According to PBEsol+DMFT, AuCu2GaS4 [I-42m] has a γel of 17.560 mJ/(mol K²).